DFT results

According to r²SCAN, Mn6ZrGe5Sb (P-6m2) has a modulus of rigidity (G) of 84.3 GPa, a modulus of elasticity of 207 GPa, a negative ratio of transverse to axial strain of 0.22, a theoretical density of 7.82 g/cc, a bulk modulus of elasticity of 125 GPa and an A_U of 0.07.
According to r²SCAN, IrLaO5 (P-1) has a modulus of rigidity (G) of 31 GPa and a modulus of elasticity of 81 GPa.
According to r²SCAN, InIr4La2Ge3 (P-4m2) has a modulus of rigidity (G) of 45.7 GPa, a modulus of elasticity of 125 GPa, a negative ratio of transverse to axial strain of 0.36, a theoretical density of 11.8 g/cc, a bulk modulus of elasticity of 153 GPa and an A_U of 0.31.
At the r²SCAN level, Rh9CrTi2 (P4/mmm) shows a modulus of rigidity (G) of 141 GPa, a modulus of elasticity of 355 GPa, a negative ratio of transverse to axial strain of 0.26, a theoretical density of 10.8 g/cc, a bulk modulus of elasticity of 246 GPa and an A_U of 0.49.
According to r²SCAN, HfZn2F8 (C2/m) has a modulus of rigidity (G) of 26.1 GPa, a modulus of elasticity of 69.9 GPa, a negative ratio of transverse to axial strain of 0.34, a theoretical density of 5.53 g/cc, a bulk modulus of elasticity of 67.2 GPa and an A_U of 2.5.
According to GGA-PBEsol, Ti2CdC (P63/mmc) has a modulus of rigidity (G) of 65 GPa and a modulus of elasticity of 166 GPa.
When AlFe3 (D03, Fm-3m) is measured, the Young's modulus is 141 GPa (298 K). According to r²SCAN, AlFe3 (I4/mmm) has a modulus of rigidity (G) of 50 GPa and a modulus of elasticity of 135 GPa.
At the r²SCAN+rVV10 level, Ba2PdBi5 (I4mm) shows a modulus of rigidity (G) of 12.6 GPa, a modulus of elasticity of 33.9 GPa, a negative ratio of transverse to axial strain of 0.34, a theoretical density of 8.68 g/cc, a bulk modulus of elasticity of 34.5 GPa and an A_U of 0.97.
According to r²SCAN+U, CoIn2GeO6 (R3) has a modulus of rigidity (G) of 72.2 GPa, a modulus of elasticity of 190 GPa, a negative ratio of transverse to axial strain of 0.32, a theoretical density of 6.81 g/cc, a bulk modulus of elasticity of 167 GPa and an A_U of 0.38.
At the r²SCAN level, Ni4HfSc2Ge4 (Immm) shows a modulus of rigidity (G) of 88.0 GPa, a modulus of elasticity of 221 GPa, a negative ratio of transverse to axial strain of 0.25, a theoretical density of 8.10 g/cc, a bulk modulus of elasticity of 150 GPa and an A_U of 0.07.
According to r²SCAN, Co3Fe (I4/mmm) has a modulus of rigidity (G) of 64.0 GPa, a modulus of elasticity of 174 GPa, a negative ratio of transverse to axial strain of 0.36, a theoretical density of 8.74 g/cc, a bulk modulus of elasticity of 203 GPa and an A_U of 5.7.
According to r²SCAN, Pd3AuAl2 (P21/m) has a modulus of rigidity (G) of 58.9 GPa, a modulus of elasticity of 158 GPa, a negative ratio of transverse to axial strain of 0.34, a theoretical density of 10.7 g/cc, a bulk modulus of elasticity of 169 GPa and an A_U of 0.22.